{"formula": "YScAlN3", "sg": "P3m1, #156", "case": "ε = +1.6% along [1-100], all other strain components zero", "xc": "N12", "theoretical min. direct gap [eV]": 1.407}
{"formula": "Mg2IrZn2", "sg": "C2/c, #15", "xc": "r²SCAN", "absorption cross section per particle volume (C_abs/V) for a small sphere immersed in water, 400 to 700 nm [μm²/μm³]": 16, "absorption cross section per particle volume (C_abs/V) for a small sphere immersed in water, 700 to 1350 nm [μm²/μm³]": 5.2}
{"formula": "CuAu-I ordered InGaAs2", "case": "Te-Te pair (TeAs–TeAs), alloy with ordered site occupancy", "xc": "HSE06", "Eb (p-type limit, EF = Ev, positive if bound) [eV]": -0.26, "Eb (EF = Ev + Eg/2, positive if bound) [eV]": -0.26, "Eb (n-type limit, EF = Ec, positive if bound) [eV]": -0.26, "Eb (neutral defects, positive if bound) [eV]": -0.26}
{"formula": "CdCuOS", "sg": "P4/nmm, #129", "xc": "MACE-MPA-0 (machine-learned potential)", "minimum optical phonon frequency ω_min at the Γ point (imaginary modes negative) [cm-1]": 30.85}
{"formula": "MgAgBi", "sg": "F-43m, #216", "xc": "r2SCAN+rVV10", "shear modulus of elasticity [GPa]": 18, "elastic modulus [GPa]": 49}
{"formula": "CuIn2SbO6", "sg": "R3, #146", "xc": "r²SCAN", "modulus of the antimony nuclear quadrupole coupling e²Qq/h [MHz]": 35.4, "highest Sb NQR frequency [MHz]": 10.6}
{"formula": "KSnVSe4", "sg": "Pm, #6", "xc": "r2SCAN+rVV10 shifted to the HSE06 gap", "refractive index extrapolated to infinite wavelength": 2.75, "optical permittivity ε_opt": 7.57, "refractive index at 589 nm": 3.31, "long-wavelength birefringence": 0.690, "Δn at 589 nm": 1.224, "direct optical absorption onset E_onset at 1 μm⁻¹ [eV]": 1.37}
{"formula": "MgPtAu4", "sg": "C2/c, #15", "xc": "r²SCAN", "theoretical energy band gap [eV]": 0.0}
{"formula": "Ba3Si2B6O16", "sg": "P-1", "case": "at 600 K", "xc": "r²SCAN", "median heat-carrier MFP [nm]": 5.7, "median phonon group velocity (heat-carrying modes) [km s⁻¹]": 2.7, "median lifetime of heat-carrying phonons [ps]": 2.7}
{"formula": "Ba2GaSbO6", "sg": "Fm-3m, #225", "xc": "r2SCAN+D3(BJ)", "remark": "without LO-TO splitting", "ω_max(Γ) [cm-1]": 732}
{"formula": "MnMoSe4", "sg": "Cm, #8", "xc": "r2SCAN+rVV10", "average Mn Bader charge [e]": 1.05, "average Mo Bader charge [e]": 1.19, "average Se Bader charge [e]": -0.56}
{"formula": "Ca4O3(OH)2", "sg": "P-3m1", "xc": "r2SCAN+rVV10", "basal-plane hole effective mass [m_0]": 1.7, "hole effective mass along the c axis [m_0]": 38}